Simulation summary

According to anisotropic Eliashberg theory in PBEsol, Li₂CdTl in Fm3̄m, cubic has a superconducting transition temperature from anisotropic Eliashberg theory of 1.1 K. At the anisotropic Eliashberg theory in PBEsol level, B2 LuCu shows a superconducting transition temperature from anisotropic Eliashberg theory of 0.0 K.